DFT results

crystal	space group	theory	remark	result
La4Zn3	R-3	DFT (PBEsol)	-	volume of the unit cell (hexagonal axes, 42 atoms) 1087 Å³
SrMnAgP	P4/nmm	DFT (PBEsol)	-	cell volume V 158.0 Å³; number of atoms in the cell 8
La2YTa3O12	C2/c	DFT (r2SCAN)	-	unit-cell volume (72 atoms) 958.3 Å³
ordered Hf0.5Ti0.5O2	I4_1md	rev-vdW-DF2	-	volume of the unit cell 276.6 Å³; number of atoms in the cell 24
Ga2SiSe	I-42d	PBEsol+D3	-	cell volume 366.3 Å³; number of atoms in the cell 16
AlN	P4_2/mnm	DFT (r2SCAN)	-	unit cell volume (8 atoms) 86.64 Å³
Sc4AuCu2Cd	R-3m	SevenNet-0 (machine-learned potential)	-	cell volume V (hexagonal axes) 461.9 Å³; number of formula units Z 3
Rb2MnF4	I4/mmm	DFT (r2SCAN)	not the ground state	volume of the unit cell (14 atoms) 247.4 Å³
Au2P3	C2/m	DFT (LDA)	-	cell volume V (Z = 4) 362.1 Å³
CuAu2SbO4	P1	DFT (r2SCAN)	-	unit cell volume (8 atoms) 121.5 Å³
MgNiCo2O4	C2/m	r²SCAN+U	-	conventional cell volume (16 atoms) 151.0 Å³
Ti4CrC5	R-3m	DFT (PBE)	-	unit cell volume (hexagonal axes, Z = 3) 293.5 Å³